We ran r2SCAN+rVV10 on monoclinic Am(NO₃)(SO₄)·3H₂O (P2₁/m, #11) and found that its onset of opposite-spin states below the top of the valence band is 1.87 eV and its onset of opposite-spin states above the bottom of the conduction band is 1.27 eV.

When triclinic In5 Sb3 Sn1 Te1 (P1, #1) is calculated with r2SCAN+SOC (remark: The undoped crystal's own electrons and holes change the coefficient by 10 μV/K or more up to 10¹⁹ per cm³ at 300 K, up to 10¹⁹ at 600 K and up to 10²⁰ at 900 K, and the second set's often at heavier doping and lower temperature too. Those values, of which some even have their sign reversed, hang on the gap, and on giving electrons and holes the same relaxation time. r2SCAN usually makes a gap too narrow. HSE06 gives these bands a gap of 0.12 eV), the 300 K undoped thermopower along the axis of third-highest σ is -81 μV/K, the 600 K undoped thermopower along the axis of third-highest σ is -66 μV/K and the 900 K undoped thermopower along the axis of third-highest σ is -80 μV/K.

When monoclinic Ba₂SrCaO₄ (barium strontium calcium oxide) (P2/m, #10) (shear strain of +1.8% between the [100] and [010] directions) is calculated with HSE, the computed band gap Eg is 3.6 eV.

We ran r²SCAN on rhombohedral CrTi₃Se₆ (chromium titanium selenide) (R-3, #148) and found that its max. atomic-sphere spin moment ms is 3.32 μB.

When P63/mmc Ti2GaC(0001) on P-3m1 Ge2Sb2Te5(0001) is calculated with r2SCAN+rVV10 (remark: this method failed a lab check: work of separation), the ideal work of separation is 2.37 J/m2.

When monoclinic C1 Te5 Y6 (C2/m, #12) is calculated with r2SCAN+rVV10, the unscreened intraband plasma energy is 2.86 eV, the smallest eigenvalue of the unscreened plasma frequency tensor is 2.74 eV, the lowest plasmon energy is 0.93 eV, the extent of the optically clear region above the plasmon energy is 0.00 eV, the opaque-surface solar absorptance α_sol is 66 % and the daylight transmittance of a 10 nm film is 67 %.

We ran r²SCAN on orthorhombic intermetallic Co₂NiGa (Cmcm, #63) and found that its average Co Bader charge is 0.02 e, its average Ni Bader charge is -0.32 e and its average Ga Bader charge is 0.27 e.

We ran r²SCAN on rhombohedral Ba1 Hf1 K7 Nb7 O24 (R3m, #160) and found that its electronic part of the relative permittivity (εel) is 4.77, its frequency of the lowest-lying optic mode at the zone centre is 95 cm⁻¹, its highest zone-centre vibrational frequency including the LO shift is 890 cm⁻¹ and its mean polar phonon frequency is 219 cm⁻¹.

When monoclinic AuAlS₂ (gold aluminum sulfide) (Cc, #9) is calculated with r²SCAN, the c-axis hole effective mass is 0.24 m_0, the hole effective mass along b is 0.60 m_0 and the effective mass of holes normal to the (100) plane is 1.8 m_0.

We ran HSE on orthorhombic intermetallic BaCa₂Sn (Cmcm, #63) and found that its average DOS within approximately ±0.2 eV of the Fermi level is 0.214 states/eV per atom, its GH is 15.02 GPa, its isotropic Young's modulus in the Voigt–Reuss–Hill (VRH) scheme is 37.09 GPa, its VRH Poisson's ratio is 0.234, its longitudinal wave speed cL in a polycrystal is 3.552 km/s and its vt (polycrystal) is 2.092 km/s.

When As4O5 (P21/m) is calculated with HSE06+D3(BJ) (remark: doubtful: this method may have relaxed the cell to another structure than the given one), the computed band gap Eg is 3.2 eV.

When CsRbIrF6 (P312) is calculated with r²SCAN, the saturation magnetic polarisation Js is 0.056 T.

We ran r2SCAN+rVV10 on C15H22O (P21) and found that its formation enthalpy is -0.1 eV/atom.

We ran HSE on interstitial antimony in trigonal Li₃HoSb₂ (lithium holmium antimonide) (P-3m1, #164) (remark: further charges may be stable; 4f levels left out) and found that its trap level Et − Ev (0/-1) is 0.00 eV and its trap depth Ec − Et (0/-1) is 0.14 eV.

When tetragonal K2 O12 P4 Pb1 (I-4, #82) (temp. 300 K) is calculated with r²SCAN, the cubic anharmonicity of the forces at classical thermal amplitudes as a percentage of the harmonic term is 14.

We ran r2SCAN+rVV10 with HSE06 band edges on the AlInAs₂(001) [zincblende (100)]/CaGa₄O₇(100) interface and found that its valence band offset of the film with respect to the substrate is 2.30 eV.